Calculations on anti-Ruddlesden–Popper Ca4As2O in I4/mmm with PET-OMAD-S (machine-learned potential) yield an entropy at 298.15 K of 229.53 J/(mol K).
With r2SCAN, we obtain for tetragonal platinum(II) oxide (PtO) an entropy at 298.15 K of 43.68 J/(mol K).
Calculations on trigonal barium disilicide (BaSi2) with PBEsol yield an entropy at 298.15 K of 95.85 J/(mol K).
With r2SCAN, we obtain for TaAl in No. 194 an entropy at 298.15 K of 59.42 J/(mol K).